Rh₂Ir (space group Immm) by r2SCAN => second-largest principal plasma energy ħω_p as a fraction of the largest 0.92, solar absorptance of a flat surface 18 %, light transmittance τv of a layer of thickness 10 nm under daylight illumination 9 %, localised surface plasmon Q factor (−ε1/ε2) for 633 nm light 0.93, 633 nm reflectivity 80 %, polarised reflectance contrast ΔR at 633 nm 1 points
Ti5CN4 (space group R-3m) by r2SCAN => second-largest principal plasma energy ħω_p as a fraction of the largest 1, solar absorptance of a flat surface 34 %, light transmittance τv of a layer of thickness 10 nm under daylight illumination 65 %, localised surface plasmon Q factor (−ε1/ε2) for 633 nm light 1.18, 633 nm reflectivity 60 %, polarised reflectance contrast ΔR at 633 nm 9 points
CsNdCuTe₃ (space group P2₁/m) by r2SCAN => second-largest principal plasma energy ħω_p as a fraction of the largest 0.48, solar absorptance of a flat surface 74 %, localised surface plasmon Q factor (−ε1/ε2) for 1550 nm light 0.09, 1550 nm reflectivity 44 %, polarised reflectance contrast ΔR at 1550 nm 34 points
Sc₄Bi₃Te (space group Cmmm) by r2SCAN => second-largest principal plasma energy ħω_p as a fraction of the largest 1, solar absorptance of a flat surface 58 %, light transmittance τv of a layer of thickness 10 nm under daylight illumination 30 %, localised surface plasmon Q factor (−ε1/ε2) for 633 nm light 0.00, 633 nm reflectivity 42 %, polarised reflectance contrast ΔR at 633 nm 1 points
La₄InO₃ (space group P6₃/mmc) by r2SCAN => second-largest principal plasma energy ħω_p as a fraction of the largest 1, solar absorptance of a flat surface 38 %, light transmittance τv of a layer of thickness 10 nm under daylight illumination 49 %, localised surface plasmon Q factor (−ε1/ε2) for 633 nm light 0.64, 633 nm reflectivity 57 %, polarised reflectance contrast ΔR at 633 nm 16 points
marcasite-type NiSb₂ by r2SCAN => second-largest principal plasma energy ħω_p as a fraction of the largest 0.92, solar absorptance of a flat surface 39 %, light transmittance τv of a layer of thickness 10 nm under daylight illumination 12 %, localised surface plasmon Q factor (−ε1/ε2) for 633 nm light 0.00, 633 nm reflectivity 62 %, polarised reflectance contrast ΔR at 633 nm 4 points
Li₂Hg (space group P6₂22) by r2SCAN => second-largest principal plasma energy ħω_p as a fraction of the largest 0.93, solar absorptance of a flat surface 22 %, light transmittance τv of a layer of thickness 10 nm under daylight illumination 36 %, localised surface plasmon Q factor (−ε1/ε2) for 300 nm light 1.08, 300 nm reflectivity 56 %, polarised reflectance contrast ΔR at 300 nm 12 points
FeCo2 (space group P4/mmm) by r2SCAN => second-largest principal plasma energy ħω_p as a fraction of the largest 1, solar absorptance of a flat surface 35 %, light transmittance τv of a layer of thickness 10 nm under daylight illumination 27 %, localised surface plasmon Q factor (−ε1/ε2) for 633 nm light 0.08, 633 nm reflectivity 51 %, polarised reflectance contrast ΔR at 633 nm 0 points
CdPb (space group I41md) by r2SCAN => second-largest principal plasma energy ħω_p as a fraction of the largest 1, solar absorptance of a flat surface 23 %, light transmittance τv of a layer of thickness 10 nm under daylight illumination 19 %, localised surface plasmon Q factor (−ε1/ε2) for 633 nm light 0.87, 633 nm reflectivity 75 %, polarised reflectance contrast ΔR at 633 nm 8 points